Calculated properties

Formula  Symmetry  Theory  T_c obtained from the isotropic Eliashberg equations with the r²SCAN functional [K]
Pt4Zn3Ge5  P-43m  isotropic Eliashberg theory in r2SCAN  3.4
Zr2Mo3Al  P63/mmc  isotropic Eliashberg theory in r2SCAN  2.4